Task: estimate the r²SCAN result for La2Li2Ge3 (Cmcm).
Answer: interband contribution to ε2 at 0.5 eV 34, interband contribution to ε2 at 0.75 eV 20, interband contribution to ε2 at 1 eV 14, interband contribution to ε2 at 1.25 eV 13, interband contribution to ε2 at 1.5 eV 15 and interband contribution to ε2 at 2 eV 18

Q: What does r²SCAN give for Ni9NbY2 (P4/mmm)?
A: The interband contribution to ε2 at 0.5 eV is 5.8, the interband contribution to ε2 at 0.75 eV is 7.9, the interband contribution to ε2 at 1 eV is 24, the interband contribution to ε2 at 1.25 eV is 33, the interband contribution to ε2 at 1.5 eV is 40 and the interband contribution to ε2 at 2 eV is 37.

Task: estimate the r²SCAN result for BiAgLi2 (F-43m).
Answer: interband contribution to ε2 at 0.5 eV 12, interband contribution to ε2 at 0.75 eV 16, interband contribution to ε2 at 1 eV 19, interband contribution to ε2 at 1.25 eV 21, interband contribution to ε2 at 1.5 eV 18 and interband contribution to ε2 at 2 eV 12

Task: estimate the r²SCAN result for V3CP (Pnma).
Answer: interband contribution to ε2 at 3 eV 14 and interband contribution to ε2 at 5 eV 11

Q: What does r²SCAN give for Ag4Mg2La3 (C2/m)?
A: The interband contribution to ε2 at 0.5 eV is 95, the interband contribution to ε2 at 0.75 eV is 66, the interband contribution to ε2 at 1 eV is 45, the interband contribution to ε2 at 1.25 eV is 34, the interband contribution to ε2 at 1.5 eV is 23 and the interband contribution to ε2 at 2 eV is 11.

Task: estimate the r²SCAN result for Zn2Mg3Ca3 (P-62m).
Answer: interband contribution to ε2 at 3 eV 3.7 and interband contribution to ε2 at 5 eV 2.6

Task: estimate the r²SCAN result for AuCuLa2 (Amm2).
Answer: interband contribution to ε2 at 0.5 eV 85, interband contribution to ε2 at 0.75 eV 53, interband contribution to ε2 at 1 eV 39, interband contribution to ε2 at 1.25 eV 31, interband contribution to ε2 at 1.5 eV 20 and interband contribution to ε2 at 2 eV 11

Q: What does r²SCAN give for TaGa5La3O14 (P321)?
A: The interband contribution to ε2 at 0.5 eV is 1.7, the interband contribution to ε2 at 0.75 eV is 3.7, the interband contribution to ε2 at 1 eV is 2.8, the interband contribution to ε2 at 1.25 eV is 1.4, the interband contribution to ε2 at 1.5 eV is 0.92 and the interband contribution to ε2 at 2 eV is 0.54.

Q: What does r²SCAN give for Ga3Ni2La (Cmcm)?
A: The interband contribution to ε2 at 3 eV is 11 and the interband contribution to ε2 at 5 eV is 9.7.

Task: estimate the r²SCAN result for ZnBaSi (Pmmm).
Answer: interband contribution to ε2 at 3 eV 12 and interband contribution to ε2 at 5 eV 6.8

Task: estimate the r²SCAN result for Sn2Pt5Y (Immm).
Answer: interband contribution to ε2 at 3 eV 14 and interband contribution to ε2 at 5 eV 7.9

Q: What does r²SCAN give for PtNiBaGe2 (I-4m2)?
A: The interband contribution to ε2 at 3 eV is 8.0 and the interband contribution to ε2 at 5 eV is 5.7.

Q: What does r²SCAN give for MoCoZn (I4mm)?
A: The interband contribution to ε2 at 0.5 eV is 34, the interband contribution to ε2 at 0.75 eV is 39, the interband contribution to ε2 at 1 eV is 27, the interband contribution to ε2 at 1.25 eV is 27, the interband contribution to ε2 at 1.5 eV is 27 and the interband contribution to ε2 at 2 eV is 31.

Q: What does r²SCAN give for CuS2 (Pa-3)?
A: The interband contribution to ε2 at 3 eV is 5.7 and the interband contribution to ε2 at 5 eV is 3.6.

Q: What does r²SCAN give for GaSrF6 (R-3m)?
A: The interband contribution to ε2 at 3 eV is 0.09 and the interband contribution to ε2 at 5 eV is 0.01.

Q: What does r²SCAN give for Hg2Nd (P6/mmm)?
A: The interband contribution to ε2 at 0.5 eV is 23, the interband contribution to ε2 at 0.75 eV is 27, the interband contribution to ε2 at 1 eV is 30, the interband contribution to ε2 at 1.25 eV is 24, the interband contribution to ε2 at 1.5 eV is 17 and the interband contribution to ε2 at 2 eV is 19.

Q: What does r²SCAN+U give for NiFeB2O6 (R-3)?
A: The interband contribution to ε2 at 3 eV is 2.6 and the interband contribution to ε2 at 5 eV is 2.4.

Q: What does r²SCAN give for Au2PdFe (P4/mmm)?
A: The interband contribution to ε2 at 0.5 eV is 46, the interband contribution to ε2 at 0.75 eV is 52, the interband contribution to ε2 at 1 eV is 43, the interband contribution to ε2 at 1.25 eV is 30, the interband contribution to ε2 at 1.5 eV is 22 and the interband contribution to ε2 at 2 eV is 18.

Q: What does r²SCAN give for AlCuPdBa (R3m)?
A: The interband contribution to ε2 at 0.5 eV is 36, the interband contribution to ε2 at 0.75 eV is 18, the interband contribution to ε2 at 1 eV is 20, the interband contribution to ε2 at 1.25 eV is 13, the interband contribution to ε2 at 1.5 eV is 10 and the interband contribution to ε2 at 2 eV is 8.0.

Q: What does r²SCAN give for Ni2La2Ca (P4/mbm)?
A: The interband contribution to ε2 at 3 eV is 12 and the interband contribution to ε2 at 5 eV is 3.7.

Q: What does r²SCAN give for IrNiZrHf (F-43m)?
A: The interband contribution to ε2 at 3 eV is 15 and the interband contribution to ε2 at 5 eV is 12.

Q: What does r²SCAN give for Ga3Ir4La2Ge (P-4m2)?
A: The interband contribution to ε2 at 0.5 eV is 37, the interband contribution to ε2 at 0.75 eV is 36, the interband contribution to ε2 at 1 eV is 32, the interband contribution to ε2 at 1.25 eV is 28, the interband contribution to ε2 at 1.5 eV is 28 and the interband contribution to ε2 at 2 eV is 20.

Q: What does r²SCAN give for TiW6Cr (P4/mmm)?
A: The interband contribution to ε2 at 3 eV is 19 and the interband contribution to ε2 at 5 eV is 20.

Q: What does r²SCAN give for Ga2ZnAg (Pmna)?
A: The interband contribution to ε2 at 0.5 eV is 52, the interband contribution to ε2 at 0.75 eV is 54, the interband contribution to ε2 at 1 eV is 53, the interband contribution to ε2 at 1.25 eV is 44, the interband contribution to ε2 at 1.5 eV is 58 and the interband contribution to ε2 at 2 eV is 28.

Task: estimate the r²SCAN result for NbTiGe (I4/mmm).
Answer: interband contribution to ε2 at 3 eV 14 and interband contribution to ε2 at 5 eV 9.8

Q: What does r²SCAN give for Y2Pd4AuGe3 (P-4m2)?
A: The interband contribution to ε2 at 3 eV is 9.5 and the interband contribution to ε2 at 5 eV is 6.9.

Q: What does r²SCAN give for AlFeCu2 (P4/mmm)?
A: The interband contribution to ε2 at 3 eV is 9.8 and the interband contribution to ε2 at 5 eV is 8.3.

Task: estimate the r²SCAN result for AuCu2 (I4/mmm).
Answer: interband contribution to ε2 at 0.5 eV 46, interband contribution to ε2 at 0.75 eV 26, interband contribution to ε2 at 1 eV 12, interband contribution to ε2 at 1.25 eV 4.6, interband contribution to ε2 at 1.5 eV 3.8 and interband contribution to ε2 at 2 eV 7.0

Task: estimate the r²SCAN+rVV10 result for AuSrSb (P63/mmc).
Answer: interband contribution to ε2 at 0.5 eV 12, interband contribution to ε2 at 0.75 eV 10, interband contribution to ε2 at 1 eV 7.3, interband contribution to ε2 at 1.25 eV 6.1, interband contribution to ε2 at 1.5 eV 5.7 and interband contribution to ε2 at 2 eV 24

Q: What does r²SCAN give for Co8Mn (I4/mmm)?
A: The interband contribution to ε2 at 0.5 eV is 67, the interband contribution to ε2 at 0.75 eV is 40, the interband contribution to ε2 at 1 eV is 33, the interband contribution to ε2 at 1.25 eV is 25, the interband contribution to ε2 at 1.5 eV is 26 and the interband contribution to ε2 at 2 eV is 22.

Q: What does r²SCAN+rVV10 give for ZrY4Sb5 (I4/m)?
A: The interband contribution to ε2 at 3 eV is 12 and the interband contribution to ε2 at 5 eV is 9.9.

Q: What does r²SCAN give for Co4NiRhIr2 (P4/mmm)?
A: The interband contribution to ε2 at 3 eV is 19 and the interband contribution to ε2 at 5 eV is 6.2.